Simulation summary

InAuS₂ in Pna2₁ by r²SCAN (remark: doubtful: two programs disagree under PBEsol) -> extinction coefficient at 589 nm 0.002